{"formula": "GaS", "sg": "C2/m", "xc": "r2SCAN+rVV10", "1D u_rms(Ga) at 298 K [angstrom]": 0.106, "1D u_rms(S) at 298 K [angstrom]": 0.105}